Simulation summary

Task: estimate the DFT (r2SCAN) result for the (20-1) face of La4 O9 Y2 (space group C2/m, monoclinic).
Answer: surface semilocal ionisation energy 5.95 eV and surface semilocal electron affinity 2.05 eV

Q: What does DFT (r2SCAN) give for glassy TiO2-Nb2O5 (molar ratio 82.4:17.6) (remark: a learned potential made the glass)?
A: The static dielectric constant is 25.648.

Q: What does hybrid DFT (HSE06) give for F5 Ga1 Mg1 (space group C2/c, monoclinic)?
A: The calculated least direct gap is 8.21 eV and the calculated band gap with spin-orbit coupling is 8.21 eV.

Q: What does DFT (r2SCAN) give for Au1 Pd6 Sb1 (space group P-6m2, hexagonal)?
A: The bulk modulus is 170 GPa.

Task: estimate the DFT (r2SCAN) result for As1 Be1 Sb1 (space group P41212, tetragonal).
Answer: bulk modulus 60 GPa

Q: What does SevenNet-l3i5 (machine-learned potential) give for Fe1 Hf1 Mn1 Rh1 (space group P4222, tetragonal)?
A: The formation energy is -0.32 eV per atom.

Q: What does DFT (r2SCAN) give for monoclinic UFeGe (space group P21/m, monoclinic)?
A: The states at the Fermi level per eV per atom of its element (U 6d) is 0.24, the states at the Fermi level per eV per atom of its element (U 5f) is 0.89, the states at the Fermi level per eV per atom of its element (Fe 3d) is 0.36, the states at the Fermi level per eV per atom of its element (Ge 4s) is 0.011 and the states at the Fermi level per eV per atom of its element (Ge 4p) is 0.14.

Q: What does DFT (r2SCAN) give for In1 Pt3 Rh1 (space group Cmcm, orthorhombic)?
A: The field gradient's asymmetry (Rh) is 0.18, the field gradient Vzz (In) is -1.09 ×10²¹ V/m², the field gradient's asymmetry (In) is 0.83, the quadrupole coupling size (In) is 20.3 MHz and the highest NQR line (In) is 3.19 MHz.

Q: What does r²SCAN+U give for Ba2 Mn1 O6 Pu1 (space group Fm-3m, cubic)?
A: The calculated band gap is 1.19 eV.

Task: estimate the hybrid DFT (HSE06) result for Hf_i diffusion in bulk 2H-WSe2 (q=+2, unpaired electrons: 2) (remark: r2SCAN's barrier changed by -0.15 eV from the smaller supercell to the larger, so it may not be converged in the cell's size).
Answer: migration barrier (within the (0 0 1) plane) 0.87 eV

Q: What does PET-OMAD-S (machine-learned potential) give for ordered Hf0.5Zr0.5TaW2C4 (space group P-1, triclinic)?
A: The bulk modulus is 306 GPa.

Q: What does DFT (r2SCAN) give for As3 Cu1 Pd4 Y2 (space group P-4m2, tetragonal)?
A: The states at the Fermi level per eV per atom of its element (Y 4d) is 0.55, the states at the Fermi level per eV per atom of its element (Pd 4d) is 0.28, the states at the Fermi level per eV per atom of its element (Cu 3d) is 0.13, the states at the Fermi level per eV per atom of its element (As 4s) is 0.039 and the states at the Fermi level per eV per atom of its element (As 4p) is 0.35.

Q: What does DFT (r2SCAN) give for TiPt6Sb (space group P4/mmm)?
A: The field gradient Vzz (Ti) is -0.44 ×10²¹ V/m², the field gradient's asymmetry (Ti) is 0.00, the quadrupole coupling size (Ti) is 2.65 MHz, the highest NQR line (Ti) is 0.567 MHz, the field gradient Vzz (Sb) is 2.95 ×10²¹ V/m² and the field gradient's asymmetry (Sb) is 0.00.

Q: What does r²SCAN with HSE06's shift give for amorphous Si66Y34 oxynitride with 62% N (remark: a learned potential made the glass)?
A: The calculated Tauc gap is 4.506 eV and the refractive index at 633 nm is 2.017.

Q: What does r²SCAN+rVV10 give for trigonal SrZn2As2 (0001) with a hexagonal Ti (0001) overlayer, fit 2?
A: The shortest distance across is 2.57 Å and the interface dipole is 1.15 eV.

Task: estimate the DFT (r2SCAN) result for Ga1 Mg2 N4 Sb1 (space group Pmn21, orthorhombic).
Answer: bulk modulus 143 GPa

Task: estimate the r²SCAN+rVV10 result for C14H12O5 (space group P-1, triclinic).
Answer: distance to the next valence band 0.33 eV

Task: estimate the DFT (r2SCAN) result for As1 Pd1 Tb1 (space group Pnma, orthorhombic) (remark: metallic, and in good metals electrons carry most of the heat).
Answer: bulk over shear modulus 2.11, longitudinal sound speed 4.40 km/s, transverse sound speed 2.37 km/s, mean sound speed 2.65 km/s, Debye temperature 294 K and minimum lattice thermal conductivity 0.71 W/(m K)

Task: estimate the HSE06+D3 result for Ag1 In1 P2 S5 Se1 (space group P1, triclinic).
Answer: volume 22.6 Å³ per atom

Task: estimate the DFT (r2SCAN) result for LaRuGa2 (space group P21/m).
Answer: colour CIELAB (L*) 78, colour CIELAB (a*) -1, colour CIELAB (b*) 3 and colour CIELAB (C*) 4

Q: What does DFT (r2SCAN) give for the (210) face of Ge1 Rh1 Zr1 (space group Pnma, orthorhombic)?
A: The work function is 4.38 eV.

Task: estimate the DFT (r2SCAN) result for Ni3 Sn2 Sr1 (space group C2/m, monoclinic).
Answer: electrons per atom (filled shells, Ni 3d) 9.0, band centre from the Fermi level (filled shells, Ni 3d) -1.66 eV, electrons per atom (filled shells, Sn 5s) 1.5, band centre from the Fermi level (filled shells, Sn 5s) -7.84 eV, electrons per atom (filled shells, Sn 5p) 3.2 and band centre from the Fermi level (filled shells, Sn 5p) -3.07 eV

Task: estimate the DFT (r2SCAN) result for Nb1 Pd1 Pt1 Rh1 (space group I-4m2, tetragonal).
Answer: density 13.62 g/cm³, mean distance to the nearest neighbour 2.771 Å, lattice constant a 3.946 Å, lattice constant c 7.785 Å and mean distance from the Pd site to its 12 nearest neighbours 2.778 Å

Q: What does DFT (r2SCAN) give for Rh1 S1 Sb1 (space group Pca21, orthorhombic) (temperature: 600 K)?
A: The lattice thermal conductivity is 8.9 W/(m K), the isotopically pure lattice thermal conductivity is 9.0 W/(m K), the lattice thermal conductivity in 100 nm grains is 5.3 W/(m K), the lattice thermal diffusivity is 4.1 mm²/s, the isochoric heat capacity is 2.17 MJ/(m³ K) and the heat capacity weighted anharmonic linewidth percent of frequency is 0.76.

Q: What does r²SCAN with HSE06 band edges give for Zr vacancy in monoclinic ZrO2 (space group P21/c) (in the growth that favours it most)?
A: The formation energy with Fermi level in mid gap is 3.29 eV.

Q: What does r²SCAN+rVV10 shifted to the HSE06 gap give for Cl6 Cs1 Na1 Tc1 (space group P-31c, trigonal)?
A: The refractive index at long wavelengths is 1.73, the electronic permittivity is 3.00, the refractive index at 589 nm is 1.78, the birefringence at long wavelengths is 0.003, the birefringence at 589 nm is 0.003 and the Abbe number is 19.

Q: What does DFT (r2SCAN) give for the a-HfO2–crystalline Nb3TiN4 interface (remark: a learned potential made the glass; this method failed its lab check)?
A: The effective work function is 3.583 eV.

Task: estimate the HSE06 with spin–orbit coupling result for valence-band holes in Bi1 H1 O6 Se2 (space group Cmc21, orthorhombic).
Answer: Seebeck coefficient at 900 K (doping 1e+18 per cm³) 796 μV/K, Seebeck coefficient at 900 K (doping 1e+19 per cm³) 598 μV/K, Seebeck coefficient at 900 K (doping 1e+20 per cm³) 400 μV/K and Seebeck coefficient at 900 K (doping 1e+21 per cm³) 208 μV/K

Q: What does PBEsol+D3 give for BiN2F5 (space group Immm) (remark: doubtful: it relaxed to a cell whose proportions differ from the given one's by over 8%)?
A: The formation energy is -1.38 eV per atom.

Q: What does hybrid DFT (HSE06) give for the (110) face of Ag2 B1 Ga1 S4 (space group I-4, tetragonal) (S-terminated, with AgB beneath, from the bulk band edges)?
A: The surface electron affinity is 3.62 eV.

Q: What does DFT (r2SCAN) give for Au5 Bi4 Pd1 (space group I4, tetragonal)?
A: The reflectance (450 nm) is 63 %, the reflectance (550 nm) is 71 %, the reflectance (633 nm) is 72 % and the reflectance (650 nm) is 72 %.

Task: estimate the DD-RSH-CAM with spin-orbit coupling result for HgZnIn2Ga2Sn2As2P6 (space group P1).
Answer: calculated band gap 1.22 eV